A $\mathrm{Fe_{K}}$ center in K$_3$BAs$_2$ (C2/c) (frac. coords [0.2, 0.45, 0.98], Wyckoff symbol 8f) was studied in hybrid DFT (HSE06), where its (+1/0) donor level above the valence band equals 0.72 eV, its (+1/0) donor level below the conduction band equals 1.38 eV, its (0/−1) acceptor level above the valence band equals 2.08 eV and its (0/−1) acceptor level below the conduction band equals 0.03 eV.

TaYSr$_2$O$_6$ (Fm-3m) was studied in DFT (r2SCAN), where its mean atoms-in-molecules (AIM) basin volume for Sr equals 17.9 Å3, its mean atoms-in-molecules (AIM) basin volume for Y equals 11.4 Å3, its mean atoms-in-molecules (AIM) basin volume for Ta equals 8.7 Å3 and its mean atoms-in-molecules (AIM) basin volume for O equals 14.9 Å3.

ScNbO4 (I-4m2) was studied in hybrid DFT (HSE06), where its average volume per atom equals 13.1 Å^3/atom.

Co$_5$Nb (F-43m) was studied in DFT (r2SCAN), where its Nb 4d orbital occupancy per atom equals 4.5, its normalized first moment of the occupied Nb 4d projected density of states about E$_F$ equals -3.06 eV, its Co 3d orbital occupancy per atom equals 7.7 and its normalized first moment of the occupied Co 3d projected density of states about E$_F$ equals -2.98 eV.

A $\mathrm{Sn_{i}}^{0}$ center in SnTi$_2$PbO$_6$ (Amm2) (30 atoms/cell) was studied in DFT-LDA, where its calculated largest eigenvalue gap in the neighborhood of the Fermi level equals 0.595 eV and its calculated E$_{LUMO}$ − E$_{HOMO}$ equals 0.223 eV.

NpNa$_4$O$_5$ (I4/m) was studied in hybrid DFT (HSE06), where its high-frequency dielectric constant equals 3.18, its refractive index equals 1.78, its birefringence δ equals 0.058, its normal-incidence reflectance below the band gap equals 0.079 and its electronic dipole polarizability equals 12.9 Å³ per formula unit.

Within DFT (r2SCAN), Sn$_3$Pt$_4$MnBa$_2$ (P-4m2) is found to have a barium electric field gradient (V$_{zz}$) of -2.21 ×10²¹ V/m², an absolute value of the nuclear quadrupole coupling constant of barium of 12.6 MHz, a highest ν$_{NQR}$(Ba) of 6.33 MHz, a manganese electric field gradient (V$_{zz}$) of 4.21 ×10²¹ V/m² and a (V$_{xx}$ − V$_{yy}$)/V$_{zz}$ at the Mn site of 0.00.

Electrons in Ruddlesden-Popper Sr2SnO4 (I4/mmm) was studied in r²SCAN+SOC, where its S (300 K, doping 1e+18 cm⁻³) equals -365 uV/K, its S (300 K, doping 1e+19 cm⁻³) equals -179 uV/K and its S (300 K, doping 1e+20 cm⁻³) equals -52 uV/K.

Within DFT (PBEsol), BeCaF$_4$ (I4$_1$/a) is found to have a Voigt–Reuss–Hill shear modulus of 42.42 GPa, an E$_{Hill}$ of 110.0 GPa, a C$_{11}$ of 151.0 GPa, a C$_{12}$ of 69.08 GPa and a C$_{13}$ of 60.98 GPa.

Within DFT (r2SCAN), Ga$_3$PdMg$_3$ (C2/m) is found to have an optical absorption per unit volume of a small spherical particle in water between 400 and 700 nm of 11 μm²/μm³ and an optical absorption per unit volume of a small spherical particle in water between 700 and 1350 nm of 3.0 μm²/μm³.

BeZnCuAg$_3$Si$_2$Se$_7$S (P1) was studied in r²SCANh, where its magnetic moment equals 0.00 μB per atom.

Within DFT (r2SCAN), Al$_3$PdY$_2$ (P6$_3$/mmc) is found to have an Im ε$_{inter}$ at ħω = 0.5 eV of 78, an Im ε$_{inter}$ at ħω = 0.75 eV of 51, an Im ε$_{inter}$ at ħω = 1 eV of 25, an Im ε$_{inter}$ at ħω = 1.25 eV of 20, an Im ε$_{inter}$ at ħω = 1.5 eV of 17 and an Im ε$_{inter}$ at ħω = 2 eV of 18.